## trigonal nickel tantalate [P321]
hybrid DFT (HSE06) results
ε_inf: 4.92
refractive index n: 2.22
n_max − n_min: 0.099
electronic zero-frequency reflectivity R(0): 0.143
αe: 13.3 Å³ per formula unit

## tetragonal NiPd3S4 (nickel palladium sulfide) [P42/m]
DFT (r2SCAN) results
ε_inf: 19.6
ionic dielectric constant: 1.08
refractive index n: 4.43
n_max − n_min: 0.088
electronic zero-frequency reflectivity R(0): 0.399
αe: 27.5 Å³ per formula unit

## monoclinic La4PdO7 (lanthanum palladium oxide) [C2/m]
DFT (r2SCAN) results
remark: has imaginary modes
ε_inf: 5.18
refractive index n: 2.28
n_max − n_min: 0.232
electronic zero-frequency reflectivity R(0): 0.152
αe: 25.8 Å³ per formula unit
maximum polar LO phonon wavenumber: 644 cm^-1

## ZnMo2O4 [Fd-3m]
r2SCAN+U and HSE06 results
ε_inf: 5.52
ionic dielectric constant: 4.71
refractive index n: 2.35
n_max − n_min: 0.000
electronic zero-frequency reflectivity R(0): 0.162
αe: 12.1 Å³ per formula unit

## rhombohedral RhSiTe3 [R-3]
r2SCAN and r2SCAN+rVV10 results
ε_inf: 15.4
ionic dielectric constant: 0.61
refractive index n: 3.93
n_max − n_min: 0.925
electronic zero-frequency reflectivity R(0): 0.353
αe: 26.1 Å³ per formula unit

## InNbTeO5(TeO3) [Pca21]
DFT (r2SCAN) results
ε_inf: 4.86
ionic dielectric constant: 31.4
refractive index n: 2.20
n_max − n_min: 0.111
electronic zero-frequency reflectivity R(0): 0.141
αe: 21.6 Å³ per formula unit

## monoclinic Y2MgCoO6 (yttrium magnesium cobalt oxide) [P21/c]
r2SCAN+U and HSE06 results
ε_inf: 4.92
ionic dielectric constant: 11.1
refractive index n: 2.22
n_max − n_min: 0.042
electronic zero-frequency reflectivity R(0): 0.143
αe: 14.5 Å³ per formula unit

## thortveitite-type magnesium pyrophosphate
DFT (r2SCAN) results
ε_inf: 2.63
ionic dielectric constant: 5.66
refractive index n: 1.62
n_max − n_min: 0.033
electronic zero-frequency reflectivity R(0): 0.056
αe: 9.88 Å³ per formula unit
observed: Mg2P2O7 (monoclinic, P21/c): refractive index 1.604 (at 589 nm)